Calculated properties

When monoclinic calcium platinum iridium oxide Ca2PtIrO6 in C2/m (gap: own, wavelength: 248, period: 100, width: 30, height: 150) is calculated with r²SCAN with the gap of VASP's r²SCAN, with independent particles, the Re(ñ) of the film at 248 nm is 2.52 and the Im(ñ) of the film at 248 nm is 1.15.